Within DFT (r2SCAN), hafnium lead carbide MAX phase is found to have a net magnetic moment of 0.00 μB/formula unit.

La3RuBi (Pm) was studied in r2SCAN+rVV10, where its net moment per formula unit equals 0.00 μB.

Mn<sub>4</sub>PdPtNi<sub>4</sub> (#83) was studied in hybrid DFT (HSE06) (remark: doubtful: it relaxed to a cell whose proportions differ from the given one's by over 8%; another spin order may be lower), where its total spin moment equals 20.34 μB per formula unit.

Within r2SCAN+rVV10, NaPbBrF<sub>2</sub> (#107) is found to have a net magnetic moment of 0.00 μB per formula unit.

Within DFT (r2SCAN), KBaFe2O6 (P4/mmm) is found to have a net magnetisation of 8.0 μB per formula unit.

Hf<sub>3</sub>Fe<sub>3</sub>Ga<sub>2</sub>Ge (#189) was studied in DFT (r2SCAN), where its magnetic moment per formula unit equals 0.00 μB.

ZrIr2Pd2 (Cmmm) was studied in DFT (r2SCAN), where its magnetic moment equals 0.00 μB/formula unit.

LaNiPt<sub>4</sub> (#191) was studied in DFT (r2SCAN), where its magnetic moment equals 1.14 μB/formula unit.

YMoSe<sub>3</sub> (#156) was studied in DFT (LDA), where its total magnetic moment per formula unit equals 0.18 μB.

Within r2SCAN+rVV10, MgTaSbO6 (P321) is found to have a magnetic moment per formula unit of 0.00 μB.

Within HSE06+D3, CaGa<sub>4</sub>(OH)<sub>2</sub>S<sub>4</sub> (#164) is found to have a magnetic moment of 0.00 μB/formula unit.

Within PBE+U, Ca<sub>2</sub>NiIn<sub>2</sub>O<sub>6</sub> (#139) (remark: another spin order may be lower) is found to have a magnetic moment of 1.55 μB/formula unit.

Within DFT (r2SCAN), Mn<sub>2</sub>FeIr (#152) is found to have a total spin moment of 0.00 μB/formula unit.

Within DFT (r2SCAN), Cr<sub>2</sub>Si (#139) is found to have a total magnetic moment per formula unit of 0.00 μB.

Within DFT (r2SCAN), SrLaIn (#194) is found to have a total spin moment of 0.00 μB/formula unit.

Within HSE03, Fe<sub>4</sub>SbAs (#74) (remark: another spin order may be lower) is found to have a total magnetic moment per formula unit of 12.13 μB.

Co<sub>2</sub>Cu<sub>3</sub>Au<sub>3</sub> (#10) was studied in DFT-PBEsol (remark: another spin order may be lower), where its total spin moment per formula unit equals 3.28 μB.

Within DFT (r2SCAN), Sr2MnPaS6 (P21/c) is found to have a magnetic moment of 4.0 μB/formula unit.

Within r2SCAN+U+rVV10, copper metasilicate (#51) is found to have a total magnetic moment of 0.00 μB per formula unit.

TlBiInF<sub>7</sub> (#8) was studied in r2SCAN+rVV10, where its magnetic moment per formula unit equals 0.00 μB.

Nb3AlC2 (P63/mmc) was studied in DFT (r2SCAN), where its net moment equals 0.00 μB/formula unit.

Within DFT-PBEsol, CrHfAs<sub>2</sub> (#164) is found to have a magnetic moment of 0.00 μB per formula unit.

K<sub>2</sub>HgPt<sub>2</sub>Te<sub>4</sub> (#12) was studied in DFT-PBE, where its magnetic moment equals 0.00 μB/formula unit.

Within MS2, CoAl (R-3m) (remark: another spin order may be lower) is found to have a net magnetic moment of 1.31 μB/formula unit.

Sc<sub>3</sub>Hf<sub>2</sub>N<sub>4</sub> (#164) was studied in rev-vdW-DF2, where its total magnetic moment per formula unit equals 0.00 μB.

YbSiBr6 (P1) was studied in r2SCAN+rVV10 (remark: the magnetic order is undecided), where its total spin moment equals 0.50 μB/formula unit.

Bi<sub>2</sub>O<sub>2</sub>ICl (#129) was studied in r2SCAN+rVV10, where its net magnetisation equals 0.00 μB per formula unit.

Pb<sub>23</sub>FeSn<sub>8</sub>Te<sub>32</sub> (#8) was studied in r2SCAN+rVV10, where its magnetic moment per formula unit equals 0.00 μB.

SnGeP<sub>2</sub>Se<sub>6</sub> (#1) was studied in r2SCAN+rVV10, where its net magnetic moment equals 0.00 μB per formula unit.

Within DFT (LDA), Nb<sub>4</sub>CrFeB<sub>4</sub> (#83) (remark: another spin order may be lower) is found to have a total magnetic moment per formula unit of 1.5 μB.

Ti<sub>4</sub>NbSbO<sub>13</sub> (#10) was studied in r2SCAN+U, where its total spin moment equals 0.00 μB per formula unit.

Within DFT (LDA), Fe<sub>3</sub>Zn (#139) (remark: another spin order may be lower) is found to have a total magnetic moment per formula unit of 6.67 μB.